First-principles data

Crystal & Space group & Case & Theory & Remark & Result \\
\hline
Cu5Pt4 & I4/mmm, #139 & - & PBEsol & - & wavenumber of the lowest-lying optical phonon at the Brillouin zone centre (negative if imaginary) 95.12 1/cm \\
BFeMo & Pnma, #62 & - & r2SCAN & - & ρ_calc 8.57 g/cm³; decomposition energy ΔE_d (compound minus competing phases) 44 meV atom⁻¹; E_coh per atom 5.83 eV atom⁻¹; density of states at the Fermi energy 0.50 per eV per atom \\
Y2ScAlO & P4/mmm & - & r2SCAN & - & ρ_calc 4.49 g/cm³; decomposition energy ΔE_d (compound minus competing phases) 14 meV atom⁻¹; E_coh per atom 5.24 eV atom⁻¹; density of states at the Fermi energy 0.71 per eV per atom \\
Au3Bi4PdSr2 & P-4m2, #115 & - & r2SCAN+rVV10 & - & interband ε_2 averaged over 800–2500 nm 30 \\
Br2Sr & R-3m, #166 & - & HSE06 & - & calculated minimum direct band gap 5.475 eV \\
Pd2AuAl3 & P4/mmm & - & PBEsol & - & heat of formation -0.72 eV atom⁻¹ \\
HfIn5Rh6 & Cmmm, #65 & - & r2SCAN & - & Im ε_inter at ħω = 3 eV 12; Im ε_inter at ħω = 5 eV 10 \\
F6Mg2Zn & Pnnm, #58 & - & r2SCAN & without LO-TO splitting & top zone-centre optical mode 572 1/cm \\
PdRh2Sn & I4/mmm, #139 & - & r2SCAN & - & average volume per atom 15.4 Å³ per atom \\
AlMg3Sc4 & P4/mmm, #123 & - & r2SCAN & - & heat of formation -0.17 eV atom⁻¹ \\
AsBiSb2Ti4 & P2/m, #10 & - & HSE06 & doubtful: it includes the strain energy of another functional's geometry & heat of formation -0.42 eV atom⁻¹ \\
O2Sc2Se & P63/mmc, #194 & electrons in the conduction band & r2SCAN + spin-orbit coupling & - & thermoelectric power at 900 K and a carrier density of 1e+18 cm⁻³ -667 uV/K; thermoelectric power at 900 K and a carrier density of 1e+19 cm⁻³ -470 uV/K; thermoelectric power at 900 K and a carrier density of 1e+20 cm⁻³ -276 uV/K; thermoelectric power at 900 K and a carrier density of 1e+21 cm⁻³ -107 uV/K \\
TiAl2 & Cmmm & -3% biaxial strain in the (100) plane, other dimensions held & PBEsol+DMFT & - & calculated band gap 0.00 eV \\
Sc6FeAs2 & P-62m & - & r2SCAN & - & occupation n_3d per Sc atom 1.9; centroid of the occupied Sc 3d PDOS (E_F = 0) -1.64 eV; occupation n_3d per Fe atom 6.8; centroid of the occupied Fe 3d PDOS (E_F = 0) -2.42 eV; occupation n_4s per As atom 1.6; centroid of the occupied As 4s PDOS (E_F = 0) -11.48 eV \\
AgAuK2O4 & Amm2, #38 & - & r2SCAN & - & electron effective mass m_n* (density of states) 1.7 m0; N_c at 300 K 5.5e+19 per cm³; energy separation to the next conduction band 1.15 eV; hole mass 2.9 m0; valence band DOS mass 4.7 m0; hole effective density of states (Nv) at 300 K 2.6e+20 per cm³ \\
Cu4LiRh & F-43m, #216 & - & vdW-DF-cx & - & calculated band gap 0.00 eV \\
O8Pd6Y & Fm-3m, #225 & - & r2SCAN & - & Y 4d PDOS at E_F (states/eV/Y atom) 0.075; Pd 4d PDOS at E_F (states/eV/Pd atom) 0.99; O 2p PDOS at E_F (states/eV/O atom) 0.35 \\
C20H12FeN8Pt & P-1, #2 & - & r2SCAN+rVV10 & - & C–H nearest-neighbor distance 1.08 Å; C–N nearest-neighbor distance 1.16 Å; distance between nearest carbon atoms 1.37 Å; Fe–N nearest-neighbor distance 1.89 Å; Pt–C nearest-neighbor distance 1.97 Å \\
K2NpZr2S6 & C2/m & - & r2SCAN+rVV10 & - & average QTAIM atomic volume of K 21.2 Å^3; average QTAIM atomic volume of Np 20.2 Å^3; average QTAIM atomic volume of Zr 13.1 Å^3; average QTAIM atomic volume of S 31.2 Å^3 \\
Co8NiS8 pentlandite & - & - & r2SCAN & - & plasma energy 2.27 eV; rms Fermi velocity ⟨v_F²⟩^(1/2) 2.63 ×10⁵ m/s; figure of merit ρ_0λ 25.9 ×10⁻¹⁶ Ω m² \\
AlBiO3 & Pcca, #54 & at 300 K & r2SCAN & - & median group speed of heat-carrying modes in the direction of best heat conduction 2.0 km s⁻¹; median phonon lifetime (heat-carrying modes, κ_max direction) 8.6 ps \\
amorphous La2Hf2O7 & - & Nb on Hf's site, mean over sites & HSE06 & this method failed its lab check; a learned potential made the glass & effective correlation energy U_eff at q = 0 0.64 eV \\
CuNi2Sc5 & I4/mcm, #140 & - & r2SCAN & - & heat of formation -0.29 eV atom⁻¹ \\
AlAs6In5 & Pm, #6 & - & r2SCAN+D3(BJ)-ATM & - & calculated widest band gap in the vicinity of the Fermi level 0.407 eV; calculated energy gap between occupied and unoccupied states 0.407 eV \\